Calculated properties

MACE-MPA-0 (machine-learned potential) predicts that B2 RuGa has a conventional cell volume of 28.04 Å³ and a number of atoms in the cell of 2.